triclinic C₁₁H₁₂O₆ (#2); r2SCAN+rVV10; average Bader charge of C: 0.48 e; average Bader charge of H: 0.17 e; average Bader charge of O: -1.21 e
orthorhombic Ca₆IrZn intermetallic (#38); r²SCAN; average Bader charge of Ca: 1.02 e; average Bader charge of Ir: -3.27 e; average Bader charge of Zn: -2.83 e